[r2SCAN+rVV10] half-Heusler ZrPtSn: unit cell volume (Z = 4) = 256.9 Å³, volume per atom = 21.41 Å³
[PET-OMat-S (machine-learned potential)] orthorhombic copper germanium selenide in #44: unit cell volume (12 atoms) = 267.8 Å³
[DFT-r2SCAN] La4Ag2S in C2/m: unit cell volume (14 atoms) = 422.9 Å³
[DFT (LDA)] α-cristobalite SiO2 in P41212: unit cell volume (Z = 4) = 169.0 Å³
[DFT-r2SCAN] Cu29Se16 in #2: unit cell volume (45 atoms) = 812.2 Å³
[r2SCAN+U] CoHf(BO3)2 in R-3: unit cell volume (hexagonal axes) = 295.8 Å³, number of atoms in the cell = 30, volume per atom = 9.860 Å³
[DFT-HSE06] rhombohedral nickel(III) fluoride in #167: unit cell volume (hexagonal axes) = 271.8 Å³, number of atoms in the cell = 24
[DFT-r2SCAN] Mn2GaC MAX phase: unit cell volume (Z = 2) = 90.54 Å³, volume per atom = 11.32 Å³
[DFT-PBEsol] In2Ga2P3Sb in #6: unit cell volume (8 atoms) = 197.1 Å³
[r2SCAN+rVV10] ordered Sn0.3Si0.7 in #119: unit cell volume = 476.5 Å³, number of atoms in the cell = 20
[GFN1-xTB (tight binding)] Cu7Ge in #225: unit cell volume = 456.4 Å³, number of formula units Z = 4
[MACE-MPA-0 (machine-learned potential)] Ti3Au4 in #139: unit cell volume (14 atoms) = 239.2 Å³, volume per atom = 17.08 Å³
[DFT-r2SCAN] NbNiSn in F-43m: unit cell volume (12 atoms) = 213.1 Å³
[DFT-r2SCAN] ZrPd6Ge3Si3 in #187: unit cell volume = 205.1 Å³, number of atoms in the cell = 13
[DFT (LDA)] Pt3Hg3ZnSn in #25: unit cell volume = 141.2 Å³, number of atoms in the cell = 8
[MACE-MPA-0 (machine-learned potential)] BaSrGa8 in #12: unit cell volume = 451.5 Å³, number of formula units Z = 2
[DFT-r2SCAN] chromium sesquiselenide in #12: unit cell volume = 400.4 Å³, number of formula units Z = 4
[DFT-HSE06] MgTlO6I in #149: unit cell volume = 108.2 Å³, number of atoms in the cell = 9, volume per atom = 12.03 Å³
[optPBE-vdW] Au2HgSiSTe3 in #8: unit cell volume = 475.0 Å³, number of formula units Z = 2
[DFT-r2SCAN] TiFeIrIn in #216: unit cell volume = 235.9 Å³, number of atoms in the cell = 16
[PET-MAD-S 1.6 (machine-learned potential)] Zr2AgCu in #99: unit cell volume = 75.31 Å³, number of atoms in the cell = 4, volume per atom = 18.83 Å³
[DFT-r2SCAN] zincblende cadmium(II) selenide in #216: unit cell volume (8 atoms) = 231.2 Å³
[EAM (force field)] NiCu3 in #25: unit cell volume = 47.14 Å³, number of atoms in the cell = 4, volume per atom = 11.79 Å³
[SevenNet-0 (machine-learned potential)] Ba2Ca2As2O in #139: unit cell volume = 382.6 Å³, number of atoms in the cell = 14, volume per atom = 27.33 Å³